Calculated properties

Compound & Symmetry & Case & Functional & Proportion of heat-carrying phonon scattering due to 4-phonon interactions at room temperature (Peierls-Boltzmann equation, HSE06 hybrid functional) [%] & Thermal-conductivity-weighted median phonon mean free path at room temperature from HSE06 BTE calculations [nm] \\
\hline
rhombohedral manganese tin fluoride MnSnF$_{6}$ & R$\bar{3}$, no. 148 & temperature: 300 & HSE06 & 39.0 & 2.6 \\